[r²SCAN] rhombohedral Ge4 Pb1 Si3 [R3m]: lattice constant a = 4.039 Å, lattice constant c = 40.11 Å, density = 5.117 g/cm³, mean distance to the nearest neighbour = 2.433 Å, shortest distance from Si to its first shell of neighbours = 2.376 Å, longest distance from Si to its first shell of neighbours = 2.454 Å
[r2SCAN+rVV10] monoclinic Ga4 O8 V1 [C2/m], cobalt on the gallium site (4-fold site), 1 in every 8 substituted: substitution energy = 2.60 eV
[r2SCAN+rVV10 shifted to the HSE06 gap] NaHgAuS2 [Pccm]: refractive index at long wavelengths = 2.48, electronic permittivity = 6.17, refractive index at 589 nm = 2.69, birefringence at long wavelengths = 0.207, birefringence at 589 nm = 0.273, Abbe number = 8.2
[r2SCAN+U+rVV10] trigonal Ag2 Cl8 Cs3 Mn1 [P-3m1]: site moments (Ag) = -0.11 μB, site moments (Mn) = 4.18 μB
[r2SCAN+rVV10] monoclinic C15H6F4Hg2N2O [P21]: field gradient Vzz (O) = -17.4 ×10²¹ V/m², field gradient's asymmetry (O) = 0.34, quadrupole coupling size (O) = 10.8 MHz, highest NQR line (O) = 3.16 MHz
[HSE06] monoclinic C22H12S4 [C2/c]: calculated least direct gap = 2.18 eV, calculated band gap with spin-orbit coupling = 2.07 eV
[r²SCAN] monoclinic Ba5 In2 [C2/c]: electrons per atom (filled shells, Ba 5p) = 6.0, band centre from the Fermi level (filled shells, Ba 5p) = -14.36 eV, electrons per atom (filled shells, In 5s) = 1.7, band centre from the Fermi level (filled shells, In 5s) = -4.75 eV, electrons per atom (filled shells, In 5p) = 3.5, band centre from the Fermi level (filled shells, In 5p) = -0.59 eV
[r²SCAN] KVN2 [Fd-3m]: bulk modulus = 113 GPa